BiFS₂Sr (P4/nmm, #129), F vacancy by DFT-HSE06 (remark: By its imaginary polar vibration the perfect crystal would distort at 0 K, and these numbers are for the undistorted form) → transition level above valence band (+1/0) 1.22 eV, transition level below conduction band (+1/0) 0.00 eV
ordered Hf₀.₅Zr₀.₅O₂ (Pc, #7), complex formed by Y replacing Zr and Al replacing Zr, an ordered alloy by DFT-r2SCAN → transition level above valence band (0/-2) 0.58 eV
c-Hf₃N₄, P replacing N by DD-RSH-CAM → transition level above valence band (+2/0) 0.52 eV, transition level below conduction band (+2/0) 1.36 eV
BeHgS₂ (I4̄2d, #122), N replacing S by r²SCAN with HSE06 band edges → transition level above valence band (+1/-1) 0.61 eV, transition level below conduction band (+1/-1) 1.89 eV
ScSb3Te6 (R-3m), interstitial Sc by r²SCAN+rVV10 with HSE06 band edges (remark: further charges may be stable) → transition level above valence band (+1/0) 0.98 eV, transition level below conduction band (+1/0) 0.00 eV
amorphous GaO (atomic ratio Ga:O = 40:60), N interstitial, mean over sites by DFT-HSE06 (remark: this method failed its lab check; a learned potential made the glass) → transition level above valence band (+1/0) 2.25 eV, transition level below conduction band (+1/0) 1.50 eV, transition level above valence band (0/-1) 2.79 eV, transition level below conduction band (0/-1) 0.96 eV, transition level above valence band (-2/-3) 2.62 eV, transition level below conduction band (-2/-3) 1.13 eV
AsInSe₃ (Cmc2₁, #36), As vacancy by r²SCAN+rVV10 with HSE06 band edges (remark: further charges may be stable) → transition level above valence band (+1/-3) 0.47 eV, transition level below conduction band (+1/-3) 0.76 eV
CuInSe₄Zn₂ (I4̄2m, #121), N replacing Se by r²SCAN with HSE06 band edges → transition level above valence band (0/-1) 0.06 eV, transition level below conduction band (0/-1) 1.37 eV
α-quartz O₂Si, complex formed by the H interstitial and Ga replacing Si by DFT-HSE06 → transition level above valence band (+1/0) 0.21 eV, transition level below conduction band (+1/0) 7.57 eV, transition level above valence band (0/-2) 6.54 eV, transition level below conduction band (0/-2) 1.24 eV
AlCa₃P₃ (Pnma, #62), P vacancy, site 4c at 0.24 0.25 0.63 by DD-RSH-CAM (remark: further charges may be stable) → transition level above valence band (+3/+2) 0.37 eV, transition level below conduction band (+3/+2) 1.36 eV, transition level above valence band (+2/+1) 0.59 eV, transition level below conduction band (+2/+1) 1.15 eV, transition level above valence band (+1/0) 1.71 eV, transition level below conduction band (+1/0) 0.02 eV
Ba₃Hf₂O₇ (I4/mmm, #139), native Hf interstitial by DFT-HSE06 → transition level above valence band (+4/+2) 4.47 eV, transition level below conduction band (+4/+2) 0.71 eV
AgBSe₂ (I4̄2d, #122), B vacancy by r²SCAN with HSE06 band edges → transition level above valence band (-1/-2) 0.84 eV, transition level below conduction band (-1/-2) 1.78 eV, transition level above valence band (-2/-3) 0.90 eV, transition level below conduction band (-2/-3) 1.72 eV
P₁₀Zn₇ (Fdd2, #43), P vacancy, site 16b at 0.04 0.44 0.86 by r²SCAN with HSE06 band edges (remark: further charges may be stable) → transition level above valence band (+1/-1) 0.93 eV, transition level below conduction band (+1/-1) 1.18 eV
monoclinic HfO₂, Mn interstitial by DFT-HSE06 → transition level above valence band (+1/0) 4.79 eV, transition level below conduction band (+1/0) 0.93 eV, transition level above valence band (0/-1) 5.02 eV, transition level below conduction band (0/-1) 0.70 eV, transition level above valence band (-1/-2) 5.69 eV, transition level below conduction band (-1/-2) 0.02 eV
B1 CaS, Li interstitial by DFT-HSE06 → transition level above valence band (+1/0) 3.37 eV, transition level below conduction band (+1/0) 0.05 eV
ordered Sc₀.₁₂₅Ga₀.₈₇₅N (Cm, #8), Ga on the N site, site 2a at 0.69 0 0.0 by r²SCAN with HSE06 band edges (remark: further charges may be stable) → transition level above valence band (+1/0) 1.92 eV, transition level below conduction band (+1/0) 1.46 eV, transition level above valence band (0/-1) 2.59 eV, transition level below conduction band (0/-1) 0.79 eV
InMg₂N₄P (Pmn2₁, #31), Fe replacing Mg by r²SCAN with HSE06 band edges → transition level above valence band (+1/0) 2.06 eV, transition level below conduction band (+1/0) 1.16 eV
Cu₂MgSe₃SiTe (Cm, #8), Dy replacing Cu by DFT-HSE06 (remark: further charges may be stable; 4f levels left out) → transition level above valence band (+2/0) 1.11 eV, transition level below conduction band (+2/0) 0.67 eV
Ca₆GaN₅ (P6₃/mcm, #193), Ca on the Ga site by DFT-HSE06 → transition level above valence band (+2/-1) 0.89 eV, transition level below conduction band (+2/-1) 0.74 eV
Cu2Ga2Te3S (C2), Te vacancy, site 2a at 0 0.73 0 by r²SCAN+rVV10 with HSE06 band edges (remark: further charges may be stable) → transition level above valence band (+2/0) 0.12 eV, transition level below conduction band (+2/0) 1.36 eV
ZnTe (F-43m), Zn on Te's site by DFT-HSE06 → transition level above valence band (+2/+1) 0.83 eV, transition level below conduction band (+2/+1) 1.49 eV, transition level above valence band (+1/0) 1.27 eV, transition level below conduction band (+1/0) 1.05 eV, transition level above valence band (0/-1) 1.31 eV, transition level below conduction band (0/-1) 1.01 eV
B₄CaS₇ (Pmn2₁, #31), La replacing Ca by DFT-HSE06 → transition level above valence band (+1/-1) 2.77 eV, transition level below conduction band (+1/-1) 1.00 eV
ordered Hg₀.₅Cd₀.₅Se₀.₅S₀.₅ (R3m, #160), S vacancy by DD-RSH-CAM (remark: further charges may be stable) → transition level above valence band (+2/0) 0.76 eV, transition level below conduction band (+2/0) 0.16 eV
Cd₂HgSeTe₂ (Cmc2₁, #36), F replacing Te by DFT-HSE06 → transition level above valence band (+1/0) 1.01 eV, transition level below conduction band (+1/0) 0.00 eV
FNa₅Nd₄O₁₆Si₄ (I4̄, #82), Al replacing Si by r²SCAN with HSE06 band edges (remark: 4f levels left out) → transition level above valence band (0/-1) 1.33 eV, transition level below conduction band (0/-1) 5.00 eV
rutile O₂Ti (P4₂/mnm, #136), Ni replacing Ti by DFT-HSE06 (remark: further charges may be stable) → transition level above valence band (0/-1) 0.45 eV, transition level below conduction band (0/-1) 2.95 eV, transition level above valence band (-1/-2) 0.79 eV, transition level below conduction band (-1/-2) 2.61 eV
AgBi3O2(PO4)2 (P1), Bi on Ag's site by DFT-HSE06 (remark: further charges may be stable) → transition level above valence band (+2/+1) 2.99 eV, transition level below conduction band (+2/+1) 0.73 eV
SnSr₂ (Pnma, #62), Y replacing Sr, site 4c at 0.15 0.25 0.57 by r²SCAN with HSE06 band edges → transition level above valence band (+1/0) 0.58 eV, transition level below conduction band (+1/0) 0.01 eV
Ba₂BiO₆Ta (C2/m, #12), O vacancy, site 8j at 0.03 0.27 0.31 by DD-RSH-CAM (remark: further charges may be stable; The perfect crystal gains by a distortion that a defect or a carrier set off in another calculation, so it is probably unstable at 0 K, and these numbers are for the undistorted form) → transition level above valence band (+2/0) 2.61 eV, transition level below conduction band (+2/0) 1.62 eV
Bi2OS2 (P4/nmm), Bi on S's site, site 2c at 0.25 0.25 0.39 by r²SCAN+rVV10 with HSE06 band edges (remark: further charges may be stable) → transition level above valence band (+3/-1) 0.86 eV, transition level below conduction band (+3/-1) 0.42 eV
In₂O₁₆Rb₂Te₆ (P1̄, #2), Ba replacing Rb by DFT-HSE06 → transition level above valence band (+1/-1) 3.29 eV, transition level below conduction band (+1/-1) 1.02 eV
Sr2(NO3)(OH)3 (P-62m), Y on Sr's site by DFT-HSE06 (remark: further charges may be stable) → transition level above valence band (+1/0) 4.09 eV, transition level below conduction band (+1/0) 0.66 eV